First-principles data

r2SCAN+rVV10 run on Os(0001)/ZnTiO3(0001) (remark: this method failed a lab check: a work of adhesion's change between two substrates) finished: separation work = 1.23 J/m^2, Wad (capped at 2γ_metal) = 1.23 J/m^2, equilibrium wetting angle θeq = 131 degrees
r2SCAN+rVV10 run on Ni(001)/Sr-terminated SrHfO3(010) (remark: this method failed a lab check: a work of adhesion's change between two substrates) finished: separation work = 1.36 J/m^2, Wad (capped at 2γ_metal) = 1.36 J/m^2, equilibrium wetting angle θeq = 122 degrees
r2SCAN+rVV10 run on RbHoS2(0001)/CdBr2(0001) stack finished: ideal work of separation (W_sep) = 0.220 J/m^2, minimum distance across the interface d_min = 3.65 angstrom, interfacial dipole = -2.21 eV
r2SCAN+rVV10 run on F-43m InP(111)A on P63mc CdS(0001)B, fit 2 finished: ideal work of separation (W_sep) = 1.90 J/m^2, minimum distance across the interface d_min = 2.46 angstrom, interfacial dipole = -0.894 eV
r2SCAN+rVV10 run on CaO2(001)/ThCl4(101) stack finished: ideal work of separation (W_sep) = 0.243 J/m^2, minimum distance across the interface d_min = 2.84 angstrom, interfacial dipole = -0.324 eV
r2SCAN+rVV10 run on NbB(001)/YSb(100) stack finished: ideal work of separation (W_sep) = 2.27 J/m^2, minimum distance across the interface d_min = 2.62 angstrom, contact potential difference V_CPD = -0.60 eV
r2SCAN+rVV10 run on ZnSe(110)/ZnF2(100) stack finished: ideal work of separation (W_sep) = 0.507 J/m^2, minimum distance across the interface d_min = 1.95 angstrom, interfacial dipole = -0.247 eV
r2SCAN+rVV10 run on MgCl2(0001)/HgCdTe2(100) [zincblende (110)] stack finished: ideal work of separation (W_sep) = 0.14 J/m^2, minimum distance across the interface d_min = 3.75 angstrom, interfacial dipole = -0.03 eV
r2SCAN+rVV10 run on α-W(100)/HfSiS(001) stack finished: ideal work of separation (W_sep) = 2.54 J/m^2, minimum distance across the interface d_min = 2.33 angstrom, contact potential difference V_CPD = -0.37 eV
r2SCAN+rVV10 run on Li(100)/Ti3B4(001) stack, coincidence cell 2 finished: ideal work of separation (W_sep) = 1.53 J/m^2, minimum distance across the interface d_min = 2.51 angstrom, contact potential difference V_CPD = -0.779 eV
r2SCAN+rVV10 run on Os(0001)/LaScO3(001) (remark: this method failed a lab check: a work of adhesion's change between two substrates) finished: separation work = 1.78 J/m^2, Wad (capped at 2γ_metal) = 1.78 J/m^2, equilibrium wetting angle θeq = 121 degrees
r2SCAN+rVV10 run on C2/m Ga2O3(100) on I-42d AgAlSe2(101) finished: ideal work of separation (W_sep) = 0.80 J/m^2, minimum distance across the interface d_min = 1.80 angstrom, interfacial dipole = -1.02 eV